{"formula": "amorphous aluminum-silicon-oxygen (25 at.% Al, 12.5 at.% Si and 62.5 at.% O)", "case": "Cu in an interstitial position (Cuᵢ), site average", "xc": "hybrid DFT (HSE06)", "remark": "this method missed its lab check; a learned potential made the glass; HSE06 spreads holes too much in silica; only 1 of 6 sites gave a value", "vertical transition level (+1 → 0) relative to the valence band maximum [eV]": 5.99, "vertical transition level (+1 → 0), depth below the conduction band minimum [eV]": -0.09}
{"formula": "LuWO4Cl", "sg": "P-1", "xc": "DFT (r2SCAN)", "mh* along c [m0]": 0.69, "hole effective mass mh* at 12° from the (100) normal [m0]": 18, "hole mass 5° off the (010) normal [m0]": 39}